| Crystal | Space group | Theory | Result |
|---|---|---|---|
| HfTe2Se3 | Cmcm | r2SCAN meta-GGA | cell volume V 743.8 Å³; number of formula units Z 4 |
| Sc4CuZnGa2 | R-3m | r2SCAN meta-GGA | cell volume V (hexagonal axes) 438.1 Å³; number of formula units Z 3 |
| rock salt ScAs | - | DFT (PBE) | cell volume V 164.8 Å³; number of atoms in the cell 8 |
| BaPd2Sn2 | C2/m | GAM | cell volume V 270.8 Å³; number of atoms in the cell 10 |